Simulation summary

phenacite-type Ge₃N₄; HSE; calculated least direct gap: 3.78 eV
AlDyO₃ perovskite; r²SCAN; vibrational free energy (50 K): 74 meV/atom; vibrational free energy (100 K): 73 meV/atom; vibrational free energy (200 K): 66 meV/atom; vibrational free energy (298 K): 53 meV/atom; vibrational free energy (600 K): -23 meV/atom; vibrational free energy (1000 K): -179 meV/atom